Simulation summary

| Formula | Space group | System | Functional | Remark | Result |
|---|---|---|---|---|---|
| Pd5AgP | P4/mmm | - | r2SCAN meta-GGA | - | ħω_max 40 meV |
| YRh₂Si₂ | I4/mmm | - | r2SCAN meta-GGA | - | shear modulus 96.1 GPa; Young's modulus 241 GPa; Poisson's ratio σ 0.26; D_calc 7.17 g/cm³; bulk modulus B 165 GPa; AU 0.22 |
| Sr₄ZnGa₃ | Pmm2 | - | r2SCAN meta-GGA | - | bulk modulus B0 30 GPa |
| YAl₂N₃ | Cmc2₁ | valence-band holes | HSE06 + spin-orbit coupling | - | maximum PF/τ at 300 K 8.5 ×10¹⁰ W/(m K² s); maximum PF/τ at 600 K 23 ×10¹⁰ W/(m K² s); maximum PF/τ at 900 K 35 ×10¹⁰ W/(m K² s) |
| Cu₃Ag | P6₃/mmc | - | r2SCAN meta-GGA | - | imaginary part of the dielectric constant due to interband transitions at 0.5 eV 11; imaginary part of the dielectric constant due to interband transitions at 0.75 eV 3.2; imaginary part of the dielectric constant due to interband transitions at 1 eV 1.6; imaginary part of the dielectric constant due to interband transitions at 1.25 eV 2.1; imaginary part of the dielectric constant due to interband transitions at 1.5 eV 6.9; imaginary part of the dielectric constant due to interband transitions at 2 eV 10 |
| Ti2Fe3 | I4/mmm | - | r2SCAN meta-GGA | - | reflectance dip wavelength 480 nm; reflectance at the local minimum of the reflection spectrum 50 % |
| LiBaPd₂Ge₂ | P3̄m1 | - | r2SCAN meta-GGA | - | imaginary part of the dielectric constant due to interband transitions at 3 eV 4.6; imaginary part of the dielectric constant due to interband transitions at 5 eV 6.6 |
| C₆H₂ClN₃O₆ | P2₁/c | - | r²SCAN+rVV10 | - | energy above hull (E_hull) 740 meV per atom; cohesive energy (E_coh) 4.74 eV atom⁻¹; D_calc 1.94 g/cm³ |
| Bi₄SnS₇ | P3̄m1 | - | r²SCAN+rVV10 | - | theoretical lowest direct energy gap with spin–orbit effects 0.35 eV |
| ZrCoAl | Pnma | - | r2SCAN meta-GGA | - | imaginary part of the dielectric constant due to interband transitions at 0.5 eV 54; imaginary part of the dielectric constant due to interband transitions at 0.75 eV 62; imaginary part of the dielectric constant due to interband transitions at 1 eV 42; imaginary part of the dielectric constant due to interband transitions at 1.25 eV 38; imaginary part of the dielectric constant due to interband transitions at 1.5 eV 33; imaginary part of the dielectric constant due to interband transitions at 2 eV 26 |
| NbVRu4Zn2 | P4/mmm | 1 + 1 superlattice | r2SCAN meta-GGA | - | average DOS within approximately ±0.4 eV of the Fermi level 0.593 states/eV per atom |
| Nb₉Rh₂₆Pd₉ | Cm | - | GGA-PBEsol | - | atomic volume 14.3 Å³ per atom |
| monolayer MoS₂ stacked on monolayer GeH | - | - | HSE06 with r²SCAN's spin-orbit shift | - | theoretical band gap of the bottom layer 1.95 eV; theoretical band gap of the top layer 2.07 eV |
| CaIrGa₅ | P4/mmm | - | r2SCAN meta-GGA | - | EFG Vzz (Ca) -0.31 ×10²¹ V/m²; ηQ(Ca) 0.00; Ca quadrupolar coupling constant CQ (absolute value) 0.311 MHz; highest nuclear quadrupole resonance frequency of calcium 0.067 MHz |
| V₈Ga (101) surface | I4/mmm | - | r2SCAN meta-GGA | - | work function Φ 3.61 eV |
| LiCl | P63/mmc | (11-20) surface, 10.6 Å film | HSE12s | - | surface electron affinity χ 1.54 eV |
| ErMnSn₂ | Pbam | - | r2SCAN meta-GGA | 4f levels left out | DOS at the Fermi level (SOC included) 0.54 per eV per atom |
| Zn₂LaAs₂ | P3̄m1 | - | r2SCAN meta-GGA | - | D_calc 6.332 g/cm³; average distance from each atom to its closest neighbor 2.655 Å; unit-cell edge length a 4.291 Å; lattice parameter c 6.899 Å; mean bond length between the Zn site and its 4 nearest neighbours 2.542 Å |
| Tl₃SeF | P2₁/m | - | r²SCAN+rVV10 | - | average volume of thallium atoms by Bader partitioning 30.1 Å³; average volume of selenium atoms by Bader partitioning 32.6 Å³; average volume of fluorine atoms by Bader partitioning 14.1 Å³ |
| CuS₃I | P1 | - | HSE06 hybrid DFT | - | theoretical minimum direct energy gap 2.65 eV; theoretical electronic band gap Eg with SOC included 2.25 eV; theoretical lowest direct energy gap with spin–orbit effects 2.55 eV |
| Cs2AcBiSe4 | P2/m | - | r²SCAN+rVV10 | - | formation energy -1.50 eV atom⁻¹ |
| tetragonal lanthanum orthovanadate | I4₁/amd | - | r2SCAN meta-GGA | - | formation energy -3.29 eV atom⁻¹ |
| Tl₂S₃ (dithallium trisulfide) | Cmc2₁ | (001) facet | r²SCAN+rVV10 | - | surface energy 0.33 J m-2 |
| RaGa2GeSe6 | P1 | - | r²SCAN+rVV10 | - | average volume of radium atoms by Bader partitioning 32.8 Å³; average volume of gallium atoms by Bader partitioning 14.2 Å³; average volume of germanium atoms by Bader partitioning 15.4 Å³; average volume of selenium atoms by Bader partitioning 32.2 Å³ |
| Mg2Ni2Al | Immm | - | r2SCAN meta-GGA | - | density of states at the Fermi level 0.44 per eV per atom |
| CaAgGa | Imm2 | - | r2SCAN meta-GGA | - | density of states at the Fermi level 0.41 per eV per atom |
| Ca₃Rh₂Ga₃ | Pnma | - | GGA-PBEsol | - | superconducting pairing gap 0.034 meV; λL 120 nm; coherence length 1000 nm; phonon-enhanced Sommerfeld coefficient 14 mJ/(K² mol of formula units); Fermi-level density of states g(EF) summed over spin 0.53 per eV per atom; unscreened plasma frequency 1.9 eV |
| SrNpTaO₆ | P3̄1c | - | r2SCAN meta-GGA | - | atomic volume 15.4 Å³ per atom |
| W₇Ag (010) surface | Cmmm | 8.9 Å film | HISS | - | theoretical energy gap 0.00 eV |
| Rh₂CoSb | I4/mmm | - | r2SCAN meta-GGA | - | reflectance at 450 nm 55 %; reflectance at 550 nm 56 %; reflectance at 633 nm 53 %; reflectance at 650 nm 53 % |
| Ba2RhPt3Ga4 | P-4m2 | - | r2SCAN meta-GGA | - | DOS at the Fermi level (SOC included) 0.38 per eV per atom |
| BaPt₄Pd₈ | C2/m | Arᵢ⁰ center, 26-atom cell, from the pure elements | PET-OMat-S (machine-learned potential) | - | formation energy 3.19 eV |